{"compound": "stack of two Al2Si4O11 monolayers", "method": "r2SCAN+rVV10", "work of adhesion (W_ad) [J m⁻²]": 0.237, "shear stiffness K_s [GPa/nm]": 24.4, "vdW gap between facing atomic planes [Å]": 2.421}
{"compound": "Fm-3m lithium fluoride (100) on top of F-43m copper(I) iodide (100)", "method": "r2SCAN+rVV10", "ideal work of separation (W_sep) [J m⁻²]": 0.187, "shortest nearest-neighbor distance across the interface [Å]": 3.27, "interface dipole [eV]": -0.168}
{"compound": "Fm-3m niobium nitride (100) on top of P6/mmm tantalum diboride (10-12)", "method": "r2SCAN+rVV10", "ideal work of separation (W_sep) [J m⁻²]": 4.00, "shortest nearest-neighbor distance across the interface [Å]": 2.10, "work function difference (film minus the substrate) [eV]": -0.944}
{"compound": "I4/mcm dinickel boride (110) on top of P4/mmm platinum manganese (110)", "method": "r2SCAN+rVV10", "ideal work of separation (W_sep) [J m⁻²]": 3.96, "shortest nearest-neighbor distance across the interface [Å]": 2.21, "work function difference (film minus the substrate) [eV]": 0.698}